We ran PET-OMat-S (machine-learned potential) on Al2CaTe4 in I422, tetragonal and found that its energy of formation is -0.77 eV/atom.
When Lu3Ca3As2PS3 in Cm, monoclinic is calculated with DFT-PBEsol, the energy of formation is -1.77 eV/atom.
We ran SevenNet-l3i5 (machine-learned potential) on ordered FeRu2In0.5Ga0.5 in P4/mmm, tetragonal and found that its bulk modulus is 194 GPa.
We ran PBEsol+D3(BJ) on a 2D slab of CdCl2 in R-3m, rhombohedral (2 layers) and found that its surface ionization energy is 8.06 eV.
When K4InPu3O12 in I4/mmm is calculated with r²SCAN shifted to the HSE06 gap, the refractive index at long wavelengths is 2.28, the electronic permittivity is 5.18, the refractive index at 589 nm is 2.77, the birefringence at long wavelengths is 0.052, the birefringence at 589 nm is 0.362 and the onset of direct absorption at 1 per μm is 2.04 eV.
When a Te self-interstitial (Te(i)) in ordered Hg0.25Zn0.75Te in Pmn21, orthorhombic (in the growth that favours it most) is calculated with r²SCAN+rVV10 with HSE06 band edges, the formation energy with Fermi level in mid gap is 2.15 eV.
We ran hybrid DFT (HSE06) on interstitial Cl in diamond cubic Si in Fd-3m and found that its net spin moment (charge +1) is 0 μB and its net spin moment (charge 0) is 1 μB.
When an interstitial H atom next to an interstitial H atom (H(i)–H(i)) in zinc-blende InP is calculated with DFT (r2SCAN), the binding energy (positive if they attract) (H_i(+1) + H_i(+1) → H_i–H_i(+2)) is -0.28 eV and the binding energy (positive if they attract) (H_i(-1) + H_i(+1) → H_i–H_i(0)) is 1.96 eV.
We ran DFT (r2SCAN) on GdBi2O4At in P4/mmm and found that its mean Bader basin volume (Gd) is 14.1 Å³, its mean Bader basin volume (Bi) is 20.9 Å³, its mean Bader basin volume (O) is 13.8 Å³ and its mean Bader basin volume (At) is 43.0 Å³.
When AgCaF6 in P-1, triclinic is calculated with hybrid DFT (HSE06), the calculated least direct gap is 2.29 eV.
We ran DFT (r2SCAN) on Ca and In on each other's sites in CaRhIn in Pnma (charge: 0) and found that its energy to exchange two nearby atoms is 1.33 eV.
When PdCoBi2O6 in P21/c, monoclinic is calculated with r²SCAN+U, the net moment is 0.00 μB/atom.
When InNbF8 in P-1 is calculated with r²SCAN+rVV10, the density is 3.72 g/cm³, the energy above competing phases is 20 meV/atom and the cohesive energy is 4.78 eV/atom.
When a (001) slab of TlPd5P in P4/mmm, tetragonal is calculated with RPBE (remark: on the Pd side of (001), next to Pd), the barrier to splitting gaseous CH4 in RPBE is 1.33 eV, the transition-state energy for splitting CH4 in RPBE is 1.33 eV and the energy of CH4's fragments side by side in RPBE is 1.04 eV.
We ran r²SCAN+rVV10 with HSE06 band edges on the cubic ZnS(110)/tetragonal Ba4Sb2O(001) heterojunction, lattice match 2 and found that its valence offset (film less substrate) is -1.89 eV and its conduction offset (film less substrate) is 0.560 eV.
When ordered Sn0.5Ge0.5S in Cm, monoclinic is calculated with DFT (r2SCAN) (remark: doubtful: it relaxed to a cell whose proportions differ from the given one's by over 8%), the hole mass (harmonic mean over directions) is 0.387 m_e.
We ran r²SCAN+rVV10 on amorphous Zr0.47Al0.31Hf0.11Y0.11OxNy (N/(N+O) = 0.12) (remark: a learned potential made the glass; this method failed its lab check; its conductivities tend to be low) and found that its Allen-Feldman thermal conductivity (600 K) is 1.18 W/(m K).
We ran TM on the (100) surface of TlSe-type InGaTe2 in I4/mcm (8.3 Å film) (remark: doubtful: it includes the strain energy of another functional's geometry) and found that its surface energy is 0.26 J/m2.
When Gd5Ba2Sb3Te4 in P3m1, trigonal is calculated with DFT (r2SCAN) (remark: the magnetic order is undecided), the largest atomic moment is 7.36 μB, the magnetisation is 0.19 T, the size of the spin polarisation at Fermi level is 6 % and the lead of parallel spins over the best other order is -11 meV per magnetic atom.
When InTl4I5 in I4/m, tetragonal is calculated with r²SCAN+rVV10, the energy of formation is -0.66 eV/atom.
We ran r²SCAN+rVV10 on SrCaNi in P21/m and found that its net moment is 0.00 μB/atom.
When W4Ni3 in P6/mmm is calculated with DFT-PBEsol, the density of states within about 0.2 eV of the Fermi level is 1.135 states/eV per atom, the shear modulus (Hill average) is 82.84 GPa, the Young's modulus (Hill average) is 227.5 GPa, the elastic constant C11 is 407.1 GPa, the elastic constant C12 is 329.9 GPa and the elastic constant C13 is 153.8 GPa.
We ran DFT (r2SCAN) on MgCa2O3 in P-3m1, trigonal and found that its mean Bader charge (Ca) is 1.51 e, its mean Bader charge (Mg) is 1.74 e and its mean Bader charge (O) is -1.59 e.
When AlNi8Sc3 in R3m, rhombohedral is calculated with DFT (r2SCAN), the mean Bader charge (Sc) is 1.52 e, the mean Bader charge (Ni) is -0.69 e and the mean Bader charge (Al) is 0.95 e.
We ran DFT (r2SCAN) on MgBeSi2P4 in I-4 and found that its energy above hull is 54 meV/atom, its cohesive energy is 3.98 eV/atom and its density is 2.36 g/cm³.
We ran DFT (r2SCAN) on HfTiZn in P4/mmm and found that its reflectance (450 nm) is 55 %, its reflectance (550 nm) is 59 %, its reflectance (633 nm) is 55 % and its reflectance (650 nm) is 53 %.
We ran DFT (r2SCAN) on the (112) surface of Nb2VMn6 in P1 and found that its surface energy is 2.16 J/m2.
When cubic InSb(100) covered by monoclinic Al2O3(100) is calculated with r²SCAN+rVV10, the work of separation is 0.32 J/m², the shortest distance across is 2.57 Å and the interface dipole is -0.76 eV.
When Mo2TiS2Se4 in P3m1, trigonal is calculated with vdW-DF3-opt1, the energy of formation is -0.91 eV/atom.
We ran r²SCAN+rVV10 on C10H4I2O3 in P-1, triclinic and found that its calculated least direct gap with spin-orbit coupling is 2.26 eV.
When VTa2C2 in C2/m, monoclinic is calculated with DFT (r2SCAN), the colour CIELAB (L*) is 75, the colour CIELAB (a*) is 0.00, the colour CIELAB (b*) is 3 and the colour CIELAB (C*) is 3.
We ran r²SCAN+U on SnCrF5 in Immm, orthorhombic and found that its density is 3.98 g/cm³.